Formula; Symmetry; Method; Result
GaAl7N8; Pmm2; SevenNet-0 (machine-learned potential); "conventional cell volume 172.4 Å³; number of formula units Z 1; volume per atom 10.78 Å³"
HoN (holmium(III) nitride); Fm-3m; PET-OMat-S (machine-learned potential); unit cell volume (8 atoms) 115.9 Å³